DFT results

formula & space group & method & remark & result \\
\hline
Ba2AcAu3Si3 & P-6m2 & r²SCAN+rVV10 & - & cell volume (9 atoms) 235.7 Å³; volume per atom 26.19 Å³ \\
tetragonal Lu$_2$Pd$_3$ZnSi$_4$ & P$\bar{4}$m2 & MACE-MPA-0 (machine-learned potential) & - & cell volume V (Z = 1) 169.3 Å³ \\
Al2HfZn3 & P4/mmm & LDA & - & volume of the conventional unit cell (Z = 1) 90.14 Å³ \\
monoclinic Ba$_2$NiPdO$_5$ & P2$_1$/c & r²SCAN+U & - & volume of the conventional unit cell (36 atoms) 554.0 Å³ \\
rhombohedral RbAgB$_2$Br$_8$ & R$\bar{3}$ & r²SCAN+rVV10 & - & unit cell volume (hexagonal axes, Z = 3) 976.0 Å³ \\
rock-salt SnS & - & AM05 & - & cell volume V (Z = 4) 190.9 Å³ \\
monoclinic Sn$_3$Ge$_5$Se$_7$Te & Pm & rev-vdW-DF2 & - & unit cell volume 409.5 Å³; number of formula units Z 1 \\
cubic Ca$_2$AlAsO$_6$ & Fm$\bar{3}$m & MACE-MPA-0 (machine-learned potential) & - & conventional cell volume 419.2 Å³; number of atoms in the cell 40; volume per atom 10.48 Å³ \\
trigonal RbNaPb$_2$Bi$_2$ & P3m1 & PET-OMat-S (machine-learned potential) & - & cell volume V 240.8 Å³; number of formula units Z 1 \\
monoclinic Nb$_3$PdPt$_6$Au$_2$ & Cm & r²SCAN & - & unit cell volume 769.0 Å³; number of atoms in the cell 48 \\
monoclinic Y$_5$GaTe$_5$ & C2/m & r²SCAN+rVV10 & - & cell volume (22 atoms) 681.1 Å³ \\
trigonal AuInSe$_2$ & P3m1 & PBEsol & - & conventional cell volume (4 atoms) 110.1 Å³; volume per atom 27.53 Å³ \\
monoclinic K$_2$MnCl$_4$ & P2$_1$/c & r²SCAN+U+rVV10 & - & unit cell volume 794.9 Å³; number of formula units Z 4 \\
GaAgFr2F6 & Fm-3m & HSEsol & - & unit cell volume (Z = 4) 688.0 Å³ \\
hexagonal Sc$_5$Si$_3$ & P6$_3$/mcm & r²SCAN+rVV10 & - & unit cell volume (Z = 2) 312.2 Å³ \\
tetragonal RhTiSbO$_6$ & P4$_2$nm & r²SCAN & - & volume of the conventional unit cell (Z = 2) 196.9 Å³ \\
SrNi2Ga5 & Immm & r²SCAN & - & cell volume (Z = 2) 274.6 Å³ \\
trigonal Li$_2$SiF$_6$ & P321 & r²SCAN & - & conventional cell volume (Z = 3) 260.2 Å³ \\
hexagonal Rb$_3$P & P6/mmm & PBEsol & - & cell volume V (Z = 1) 211.5 Å³; volume per atom 52.89 Å³ \\
rhombohedral Bi$_2$ThO$_5$ & R$\bar{3}$m & r²SCAN+rVV10 & - & unit-cell volume (hexagonal axes) 358.8 Å³; number of atoms in the cell 24; volume per atom 14.95 Å³ \\
monoclinic In$_6$AsP$_2$Sb$_3$ & C2/m & r²SCAN & - & unit cell volume (Z = 2) 594.1 Å³; volume per atom 24.75 Å³ \\
rhombohedral ZnGeO$_3$ & R3m & vdW-DF-C09 & - & conventional cell volume (hexagonal axes) 170.4 Å³; number of formula units Z 3 \\
orthorhombic CrO$_2$ & Pnma & r²SCAN+U & - & unit-cell volume (Z = 4) 124.9 Å³ \\
bcc W & - & OFR2 & - & cell volume V (2 atoms) 31.53 Å³ \\
SnO2 & P3121 & HSE06 & - & unit-cell volume (9 atoms) 165.6 Å³; volume per atom 18.40 Å³ \\
hexagonal SrCu$_2$Al$_9$ & P6/mmm & PBEsol & - & unit cell volume 217.0 Å³; number of formula units Z 1; volume per atom 18.08 Å³ \\
tetragonal SrAu$_2$Ga$_2$ & I4/mmm & r²SCAN & - & cell volume V 215.5 Å³; number of formula units Z 2 \\
monoclinic Y$_6$ScInN$_8$ & P2/m & r²SCAN-L & - & unit cell volume 223.1 Å³; number of formula units Z 1; volume per atom 13.94 Å³ \\
tetragonal Pd$_4$Zn$_5$ & I4/mmm & r²SCAN & - & unit cell volume (Z = 2) 257.4 Å³ \\
triclinic WSCl$_4$ & P$\bar{1}$ & r²SCAN+D3(BJ) & - & volume of the conventional unit cell (Z = 2) 311.3 Å³; volume per atom 25.94 Å³ \\
tetragonal ordered VNi$_2$Al$_{0.5}$Ga$_{2.5}$ & I4/mmm & PET-OMat-S (machine-learned potential) & - & volume of the conventional unit cell (24 atoms) 309.2 Å³ \\
monoclinic In$_2$YAlN$_4$ & C2 & PBEsol & doubtful: it relaxed to a cell whose proportions differ from the given one's by over 8% & cell volume V (16 atoms) 233.2 Å³ \\